{"compound": "CrAl4B10", "space_group": "P6/mmm", "method": "PBE", "volume of the unit cell [Å³]": 125.9, "number of formula units Z": 1}
{"compound": "Mg2SnZn2Te5", "space_group": "I-4m2", "method": "r2SCAN", "volume of the unit cell [Å³]": 673.7, "number of atoms in the cell": 20, "volume per atom [Å³]": 33.69}
{"compound": "orthorhombic perovskite CaZrS3", "method": "HSE06", "volume of the unit cell (Z = 4) [Å³]": 443.2}
{"compound": "MgCrO4", "space_group": "Cmcm", "method": "PBEsol", "volume of the unit cell [Å³]": 290.1, "number of atoms in the cell": 24, "volume per atom [Å³]": 12.09}
{"compound": "Mg3ZnV2O8", "space_group": "R-3m", "method": "PBEsol", "volume of the unit cell (hexagonal axes) [Å³]": 435.4, "number of formula units Z": 3}
{"compound": "IrPtIn2", "space_group": "P4/mmm", "method": "r2SCAN", "volume of the unit cell [Å³]": 68.72, "number of atoms in the cell": 4}
{"compound": "Sr2CdP2", "space_group": "Cmc21", "method": "HSE06", "volume of the unit cell (20 atoms) [Å³]": 541.2}
{"compound": "ZnTe", "space_group": "P63/mmc", "method": "PBEsol", "volume of the unit cell (4 atoms) [Å³]": 112.5}
{"compound": "Gd2LuSi2H4", "space_group": "Cmmm", "method": "r2SCAN", "volume of the unit cell (Z = 2) [Å³]": 251.1}
{"compound": "Co3CdN", "space_group": "Pm-3m", "method": "r2SCAN", "volume of the unit cell [Å³]": 55.76, "number of formula units Z": 1}
{"compound": "cubic BSb", "method": "WC", "volume of the unit cell [Å³]": 145.9, "number of formula units Z": 4}
{"compound": "zinc-blende SiC", "method": "optB86b-vdW", "volume of the unit cell [Å³]": 83.62, "number of formula units Z": 4, "volume per atom [Å³]": 10.45}
{"compound": "NaCaP", "space_group": "P-62m", "method": "r2SCAN", "volume of the unit cell (Z = 3) [Å³]": 203.8, "volume per atom [Å³]": 22.65}
{"compound": "SrPdAuAsSb", "space_group": "P4/nmm", "method": "MS-B86bl", "volume of the unit cell (10 atoms) [Å³]": 228.0}
{"compound": "CsCl-type SrTe", "space_group": "Pm-3m", "method": "PBEsol", "volume of the unit cell [Å³]": 64.70, "number of formula units Z": 1}
{"compound": "Sc2Hf2O7", "space_group": "Fd-3m", "method": "SevenNet-l3i5 (machine-learned potential)", "volume of the unit cell (88 atoms) [Å³]": 1071}
{"compound": "CsHgBiF6", "space_group": "P312", "method": "HISS", "volume of the unit cell [Å³]": 210.8, "number of formula units Z": 1}
{"compound": "CoNi3", "space_group": "I4/mmm", "method": "r2SCAN+rVV10", "volume of the unit cell (Z = 4) [Å³]": 167.5}
{"compound": "Ni2AuSn4", "space_group": "R-3m", "method": "r2SCAN", "volume of the unit cell (hexagonal axes) [Å³]": 413.5, "number of atoms in the cell": 21, "volume per atom [Å³]": 19.69}
{"compound": "In5N2P2As", "space_group": "I-4m2", "method": "PBEsol", "volume of the unit cell [Å³]": 429.1, "number of formula units Z": 2}
{"compound": "ScVO3", "space_group": "Pnma", "method": "HSE06", "volume of the unit cell (Z = 4) [Å³]": 205.4}
{"compound": "PdAgZnIn", "space_group": "F-43m", "method": "GAM", "volume of the unit cell (16 atoms) [Å³]": 285.5, "volume per atom [Å³]": 17.84}
{"compound": "ordered Sc0.5Al0.5N", "space_group": "P4/mmm", "method": "PBE", "volume of the unit cell (4 atoms) [Å³]": 40.70}
{"compound": "BaCu", "space_group": "P63/mmc", "method": "r2SCAN", "volume of the unit cell (Z = 4) [Å³]": 286.9}
{"compound": "CoFe", "space_group": "Pmm2", "method": "PBEsol", "volume of the unit cell (8 atoms) [Å³]": 86.99}
{"compound": "CsAlMo2O8", "space_group": "P-3m1", "method": "r2SCAN", "volume of the unit cell [Å³]": 217.6, "number of formula units Z": 1}
{"compound": "Ga2S9", "space_group": "Aea2", "method": "r2SCAN+rVV10", "volume of the unit cell (44 atoms) [Å³]": 1097}
{"compound": "Sb2O3", "space_group": "Pnma", "method": "HSE06", "volume of the unit cell [Å³]": 399.0, "number of atoms in the cell": 20}
{"compound": "Ge2Te3", "space_group": "P-31m", "method": "optB86b-vdW", "volume of the unit cell [Å³]": 293.6, "number of formula units Z": 2}
{"compound": "PbTiTeO6", "space_group": "P312", "method": "r2SCAN", "volume of the unit cell [Å³]": 126.6, "number of formula units Z": 1}
{"compound": "CaSc2TiO6", "space_group": "Imm2", "method": "MACE-MPA-0+D3(BJ) (machine-learned potential)", "volume of the unit cell (Z = 2) [Å³]": 244.4}
{"compound": "CuPt-ordered In0.5Al0.5P", "method": "SCAN+rVV10", "volume of the unit cell (hexagonal axes) [Å³]": 272.5, "number of atoms in the cell": 12}